AgAlSe2(101) grown on GaP(100); r2SCAN+rVV10 with HSE06 band edges; band offset VBM(film) − VBM(substrate): -0.384 eV; band offset CBM(film) − CBM(substrate): -0.285 eV
AgAlSe2(101) grown on WSe2(0001); r2SCAN+rVV10 with HSE06 band edges; band offset VBM(film) − VBM(substrate): -0.739 eV; band offset CBM(film) − CBM(substrate): 0.158 eV
SiO2(001) [I-42d] grown on YN(100); r2SCAN+rVV10 with HSE06 band edges; band offset VBM(film) − VBM(substrate): -3.35 eV; band offset CBM(film) − CBM(substrate): 3.41 eV
Ge2As2Te5(0001) grown on ferroelectric orthorhombic ZrO2(100); r2SCAN+rVV10 with HSE06 band edges; band offset VBM(film) − VBM(substrate): 3.19 eV; band offset CBM(film) − CBM(substrate): -1.86 eV
Bi2S3(100) grown on Sb2Se3(100); r2SCAN+rVV10 with HSE06 band edges; band offset VBM(film) − VBM(substrate): -0.523 eV; band offset CBM(film) − CBM(substrate): -0.237 eV
NaBr(110) grown on Na2HgO2(110), lattice match 2; r2SCAN+rVV10 with HSE06 band edges; band offset VBM(film) − VBM(substrate): -0.770 eV; band offset CBM(film) − CBM(substrate): 1.78 eV
CdCN2(11-20) grown on MgCl2(0001); r2SCAN+rVV10 with HSE06 band edges; band offset VBM(film) − VBM(substrate): 3.83 eV; band offset CBM(film) − CBM(substrate): 0.43 eV
Fm-3m CsF(100) on I4/mmm Ca4Bi2O(001); r2SCAN+rVV10 with HSE06 band edges; band offset VBM(film) − VBM(substrate): -6.90 eV; band offset CBM(film) − CBM(substrate): -0.475 eV
cubic C(110) grown on YNiSb(110); r2SCAN+rVV10 with HSE06 band edges; band offset VBM(film) − VBM(substrate): -1.13 eV; band offset CBM(film) − CBM(substrate): 3.78 eV
Pca21 HfO2(100) on Fm-3m BaTe(100); r2SCAN+rVV10 with HSE06 band edges; band offset VBM(film) − VBM(substrate): -3.18 eV; band offset CBM(film) − CBM(substrate): 0.817 eV
FeAs2(001) grown on Ca2GeO4(010), lattice match 2; r2SCAN+rVV10 with HSE06 band edges; band offset VBM(film) − VBM(substrate): 2.92 eV; band offset CBM(film) − CBM(substrate): -1.21 eV
BeO2H2(011) grown on BaO(100); r2SCAN+rVV10 with HSE06 band edges; band offset VBM(film) − VBM(substrate): -2.30 eV; band offset CBM(film) − CBM(substrate): 2.08 eV